formula & space group & method & light transmittance τ$_{v}$ (metal film, thickness 10 nm, DMFT) [%] & paramagnetic gap from the DMFT optics calculation [eV] & ∫σ$_{DMFT}$(ω)dω/∫σ$_{band}$(ω)dω for ħω below 0.5 eV [%] & optical absorption coefficient α at λ = 5000 nm (DMFT) [per μm] & reflectivity at 5000 nm (DMFT) [%] & share of incident solar energy absorbed by a flat surface in DMFT [%] \\
\hline
GdMnSi & P4/nmm & r2SCAN+DMFT at 600 K with a fixed double counting & 32 & 0.0 & 65 & 22.2 & 80 & 48.8 \\